DFT results

Task: estimate the a calculation of effective masses (r2SCAN on HSE06+D3's structure, without spin-orbit coupling) result for BiSBr (Pmmn).
Answer: hole effective mass in the lightest direction 0.51 mₑ, effective hole mass mh* along the direction of largest mass 1.27 mₑ, energy separation between the highest and second-highest valence bands at the VBM k-point 0.91 eV, smallest vertical gap to the next band up among states near the conduction band edge 0.00 eV and smallest energy separation to the next band among states near the valence band maximum 0.00 eV

Task: estimate the a calculation of effective masses (r2SCAN on HSE06's structure, without spin-orbit coupling) result for alpha-AgGaO2 (R-3m, No. 166).
Answer: hole effective mass in the lightest direction 0.95 mₑ, effective hole mass mh* along the direction of largest mass 1.15 mₑ, energy separation between the highest and second-highest valence bands at the VBM k-point 1.04 eV, smallest vertical gap to the next band up among states near the conduction band edge 4.55 eV and smallest energy separation to the next band among states near the valence band maximum 0.94 eV

Task: estimate the a calculation of effective masses (r2SCAN on HSE06's structure, without spin-orbit coupling) result for beta-TeO3.
Answer: hole effective mass in the lightest direction 2.58 mₑ, effective hole mass mh* along the direction of largest mass 4.51 mₑ, energy separation between the highest and second-highest valence bands at the VBM k-point 0.06 eV, smallest vertical gap to the next band up among states near the conduction band edge 5.00 eV and smallest energy separation to the next band among states near the valence band maximum 0.00 eV

Task: estimate the a calculation of effective masses (r2SCAN on HSE06's structure, without spin-orbit coupling) result for trigonal Pb2ThO4 (P-3m1, No. 164).
Answer: hole effective mass in the lightest direction 1.93 mₑ, effective hole mass mh* along the direction of largest mass 5.01 mₑ, energy separation between the highest and second-highest valence bands at the VBM k-point 0.39 eV, smallest vertical gap to the next band up among states near the conduction band edge 0.55 eV and smallest energy separation to the next band among states near the valence band maximum 0.00 eV

Task: estimate the a calculation of effective masses (r2SCAN on HSE06+D3's structure, without spin-orbit coupling) result for rhombohedral Zn2P2Se6 (R-3, No. 148).
Answer: hole effective mass in the lightest direction 0.47 mₑ, energy separation between the highest and second-highest valence bands at the VBM k-point 0.66 eV, smallest vertical gap to the next band up among states near the conduction band edge 0.75 eV, smallest energy separation to the next band among states near the valence band maximum 0.36 eV, splitting between the spin-up and spin-down conduction band minima 0.00 eV and energy separation between the VBM and the opposite-spin valence band edge 0.00 eV

Task: estimate the a calculation of effective masses (r2SCAN on HSE06's structure, without spin-orbit coupling) result for rhombohedral RbKPb2O3 (R32, No. 155).
Answer: hole effective mass in the lightest direction 0.41 mₑ, effective hole mass mh* along the direction of largest mass 0.90 mₑ, energy separation between the highest and second-highest valence bands at the VBM k-point 1.36 eV, smallest vertical gap to the next band up among states near the conduction band edge 0.00 eV and smallest energy separation to the next band among states near the valence band maximum 1.27 eV

Q: What does r2SCAN+D4 give for rhombohedral Y2GeBr2 (R-3m, No. 166)?
A: The hole effective mass in the lightest direction is 0.75 mₑ, the effective hole mass mh* along the direction of largest mass is 25.33 mₑ, the energy separation between the highest and second-highest valence bands at the VBM k-point is 0.00 eV and the mean in-plane effective mass of electrons me* is 0.26 mₑ.

Q: What does a calculation of effective masses (r2SCAN on HSE06's structure, without spin-orbit coupling) give for LiNbO3-type ZnTiO3?
A: The hole effective mass in the lightest direction is 2.218 mₑ, the effective hole mass mh* along the direction of largest mass is 4.275 mₑ and the energy separation between the highest and second-highest valence bands at the VBM k-point is 0.00 eV.

Q: What does a calculation of effective masses (r2SCAN on HSE06's structure, without spin-orbit coupling) give for ZnAl2S4 (Fd-3m)?
A: The hole effective mass in the lightest direction is 0.75 mₑ, the effective hole mass mh* along the direction of largest mass is 0.75 mₑ, the energy separation between the highest and second-highest valence bands at the VBM k-point is 0.39 eV, the minimum vertical separation between the two lowest conduction bands near the CBM (r2SCAN) is 0.00 eV, the smallest energy separation to the next band among states near the valence band maximum is 0.00 eV and the splitting between the spin-up and spin-down conduction band minima is 0.00 eV.

Q: What does a calculation of effective masses (r2SCAN on HSE06's structure, without spin-orbit coupling) give for Mg3BN3 (P63/mmc)?
A: The hole effective mass in the lightest direction is 2.21 mₑ, the energy separation between the highest and second-highest valence bands at the VBM k-point is 0.00 eV, the smallest vertical gap to the next band up among states near the conduction band edge is 0.33 eV, the smallest energy separation to the next band among states near the valence band maximum is 0.00 eV and the average effective mass of the heavier carrier (r2SCAN) is 3.25 mₑ.

Task: estimate the a calculation of effective masses (r2SCAN on HSE06+D3's structure, without spin-orbit coupling) result for tetragonal SrMgS4 (I422, No. 97).
Answer: hole effective mass in the lightest direction 0.38 mₑ, effective hole mass mh* along the direction of largest mass 2.43 mₑ, energy separation between the highest and second-highest valence bands at the VBM k-point 1.35 eV, smallest vertical gap to the next band up among states near the conduction band edge 0.54 eV and smallest energy separation to the next band among states near the valence band maximum 1.12 eV

Task: estimate the a calculation of effective masses (r2SCAN on HSE06's structure, without spin-orbit coupling) result for SrAcAlSnO6 (R3).
Answer: hole effective mass in the lightest direction 1.79 mₑ, effective hole mass mh* along the direction of largest mass 1.84 mₑ, energy separation between the highest and second-highest valence bands at the VBM k-point 0.93 eV, smallest vertical gap to the next band up among states near the conduction band edge 1.46 eV and smallest energy separation to the next band among states near the valence band maximum 0.00 eV

Task: estimate the a calculation of effective masses (r2SCAN on HSE06's structure, without spin-orbit coupling) result for rhombohedral Li4SrP2 (R-3m, No. 166).
Answer: hole effective mass in the lightest direction 0.49 mₑ, effective hole mass mh* along the direction of largest mass 1.72 mₑ, energy separation between the highest and second-highest valence bands at the VBM k-point 0.00 eV, smallest vertical gap to the next band up among states near the conduction band edge 1.22 eV and smallest energy separation to the next band among states near the valence band maximum 0.00 eV

Task: estimate the a calculation of effective masses (r2SCAN on HSE06's structure, without spin-orbit coupling) result for orthorhombic NaLaCdO3 (Imm2, No. 44).
Answer: hole effective mass in the lightest direction 0.81 mₑ, effective hole mass mh* along the direction of largest mass 13.27 mₑ, energy separation between the highest and second-highest valence bands at the VBM k-point 0.16 eV, smallest vertical gap to the next band up among states near the conduction band edge 2.28 eV and smallest energy separation to the next band among states near the valence band maximum 0.06 eV

Q: What does a calculation of effective masses (r2SCAN on HSE06's structure, without spin-orbit coupling) give for LiBeP (P4/nmm)?
A: The hole effective mass in the lightest direction is 0.30 mₑ, the effective hole mass mh* along the direction of largest mass is 0.96 mₑ, the energy separation between the highest and second-highest valence bands at the VBM k-point is 0.65 eV, the smallest vertical gap to the next band up among states near the conduction band edge is 1.20 eV, the smallest energy separation to the next band among states near the valence band maximum is 0.00 eV and the average effective mass of the heavier carrier (r2SCAN) is 0.39 mₑ.